DFT results

1. Sn2ZnO3 [Pmn21]: r2SCAN meta-GGA unit-cell volume 227.5 Å³, number of atoms in the cell 12
2. PtCoGa [C2/m]: DFT (PBEsol) cell volume V (Z = 4) 157.0 Å³